[N12] MnSn₂ (I4/mcm, #140): unit cell volume = 221.8 Å³, number of formula units Z = 4